Calculated properties

Sr6N3Cl2F [P-3m1] by r2SCAN shifted to the HSE06 gap → onset of direct absorption at 1 per μm 2.94 eV, computed onset above band gap 0.18 eV, onset of direct absorption at 10 per μm 3.35 eV, direct absorption at 589 nm 0.00 per μm, efficiency of an ideal solar cell 0.5 μm thick by direct absorption 5.0 %
KBBF [R32, rhombohedral] by r2SCAN shifted to the HSE06 gap → onset of direct absorption at 1 per μm 8.76 eV, computed onset above band gap 0.63 eV, onset of direct absorption at 10 per μm 9.95 eV, direct absorption at 589 nm 0.00 per μm, efficiency of an ideal solar cell 0.5 μm thick by direct absorption 0.0 %
(H3O)Br·H2O [P2_1/c, monoclinic] by r2SCAN+rVV10 shifted to the HSE06 gap → onset of direct absorption at 1 per μm 5.83 eV, computed onset above band gap 0.10 eV, onset of direct absorption at 10 per μm 6.66 eV, direct absorption at 589 nm 0.00 per μm, efficiency of an ideal solar cell 0.5 μm thick by direct absorption 0.0 %
Ba3BP3O12 [Ibca] by r2SCAN shifted to the HSE06 gap → onset of direct absorption at 1 per μm 7.56 eV, computed onset above band gap 0.68 eV, onset of direct absorption at 10 per μm 8.29 eV, direct absorption at 589 nm 0.00 per μm, efficiency of an ideal solar cell 0.5 μm thick by direct absorption 0.0 %
F13 K5 Pb2 [C2/m, monoclinic] by r2SCAN shifted to the HSE06 gap → onset of direct absorption at 1 per μm 5.36 eV, computed onset above band gap 0.41 eV, onset of direct absorption at 10 per μm 5.65 eV, direct absorption at 589 nm 0.00 per μm, efficiency of an ideal solar cell 0.5 μm thick by direct absorption 0.0 %
C8H16N2O6Zn [P2_1/c, monoclinic] by r2SCAN+rVV10 shifted to the HSE06 gap → onset of direct absorption at 1 per μm 6.13 eV, computed onset above band gap 0.16 eV, onset of direct absorption at 10 per μm 7.56 eV, direct absorption at 589 nm 0.00 per μm, efficiency of an ideal solar cell 0.5 μm thick by direct absorption 0.0 %
NaTl(BF4)2 [P-3] by r2SCAN shifted to the HSE06 gap + SOC → onset of direct absorption at 1 per μm 7.10 eV, computed onset above band gap 0.07 eV, onset of direct absorption at 10 per μm 7.10 eV, direct absorption at 589 nm 0.00 per μm, efficiency of an ideal solar cell 0.5 μm thick by direct absorption 0.0 %
Cl6 Fe1 Th1 [C2/c, monoclinic] by r2SCAN+U+rVV10 shifted to the HSE06 gap → onset of direct absorption at 1 per μm 4.61 eV, computed onset above band gap 0.84 eV, onset of direct absorption at 10 per μm 5.35 eV, direct absorption at 589 nm 0.00 per μm, efficiency of an ideal solar cell 0.5 μm thick by direct absorption 0.0 %
Co1 Mg2 Nb2 O8 [C2/c, monoclinic] by r2SCAN+U shifted to the HSE06 gap → onset of direct absorption at 1 per μm 4.13 eV, computed onset above band gap 0.19 eV, onset of direct absorption at 10 per μm 4.58 eV, direct absorption at 589 nm 0.00 per μm, efficiency of an ideal solar cell 0.5 μm thick by direct absorption 0.0 %
Al2 Pb1 S2 Se2 [Cccm, orthorhombic] by r2SCAN+rVV10 shifted to the HSE06 gap → onset of direct absorption at 1 per μm 3.33 eV, computed onset above band gap 0.31 eV, onset of direct absorption at 10 per μm 3.43 eV, direct absorption at 589 nm 0.00 per μm, efficiency of an ideal solar cell 0.5 μm thick by direct absorption 2.2 %
Ge2 La1 O7 Sc1 [C2, monoclinic] by r2SCAN shifted to the HSE06 gap → onset of direct absorption at 1 per μm 5.91 eV, computed onset above band gap 0.14 eV, onset of direct absorption at 10 per μm 6.63 eV, direct absorption at 589 nm 0.00 per μm, efficiency of an ideal solar cell 0.5 μm thick by direct absorption 0.0 %
CsSrDyBr6 [P-31c] by r2SCAN+rVV10 shifted to the HSE06 gap (remark: 4f levels left out) → onset of direct absorption at 1 per μm 6.03 eV, computed onset above band gap 0.02 eV, onset of direct absorption at 10 per μm 6.09 eV, direct absorption at 589 nm 0.00 per μm, efficiency of an ideal solar cell 0.5 μm thick by direct absorption 0.0 %
ilmenite-type ZnSnO3 [R-3] by r2SCAN shifted to the HSE06 gap → onset of direct absorption at 1 per μm 3.82 eV, computed onset above band gap 0.47 eV, onset of direct absorption at 10 per μm 4.55 eV, direct absorption at 589 nm 0.00 per μm, efficiency of an ideal solar cell 0.5 μm thick by direct absorption 0.4 %
C14H8CuN8 [Cc, monoclinic] by r2SCAN+rVV10 shifted to the HSE06 gap → onset of direct absorption at 1 per μm 3.88 eV, computed onset above band gap 0.21 eV, onset of direct absorption at 10 per μm 5.06 eV, direct absorption at 589 nm 0.00 per μm, efficiency of an ideal solar cell 0.5 μm thick by direct absorption 0.3 %
AcAgCr2O8 [P-3m1] by r2SCAN shifted to the HSE06 gap → onset of direct absorption at 1 per μm 3.08 eV, computed onset above band gap 0.01 eV, onset of direct absorption at 10 per μm 3.20 eV, direct absorption at 589 nm 0.00 per μm, efficiency of an ideal solar cell 0.5 μm thick by direct absorption 3.5 %
Br6 Ca1 La1 Tl1 [P-31c, trigonal] by r2SCAN+rVV10 shifted to the HSE06 gap → onset of direct absorption at 1 per μm 4.95 eV, computed onset above band gap 0.42 eV, onset of direct absorption at 10 per μm 5.23 eV, direct absorption at 589 nm 0.00 per μm, efficiency of an ideal solar cell 0.5 μm thick by direct absorption 0.0 %